Compound & Space group & Method & Remark & Longitudinal speed of sound in a polycrystal [km/s] & Transverse speed of sound in a polycrystal [km/s] & Elastic Debye temperature [K] \\
\hline
Sr2AgAuAsPO8 & Amm2 & HSE06 & - & 4.753 & 2.307 & 314.6 \\
KTlCu2BrCl3 & No. 1 & PBEsol & - & 2.091 & 1.044 & 116.5 \\
HfTaN & No. 31 & PBEsol & - & 5.429 & 3.133 & 430.5 \\
CaCuAl & No. 187 & PBEsol & - & 4.819 & 2.522 & 305.9 \\
Nb2WMo3 & No. 35 & PBEsol & - & 5.811 & 2.968 & 392.5 \\
HfZrNiCo & No. 216 & MACE-MPA-0 (machine-learned potential) & - & 4.329 & 1.905 & 253.1 \\
Zr4Sc2C3 & No. 12 & PBEsol & - & 6.042 & 3.408 & 440.2 \\
Ti6Al2O & No. 225 & PBEsol & - & 6.997 & 3.572 & 486.7 \\
Ba2IrZnO6 & Fm-3m & MACE-MPA-0 (machine-learned potential) & not the ground state & 4.780 & 2.390 & 331.9 \\
MnGa2 & No. 123 & optPBE-vdW & - & 5.120 & 3.020 & 393.6 \\
Li2BaSiSTeSe2 & Cm & r2SCAN & - & 3.836 & 2.117 & 236.2 \\
NiPt5Cu4Ga2 & C2/m & PBEsol & - & 4.580 & 2.208 & 312.5 \\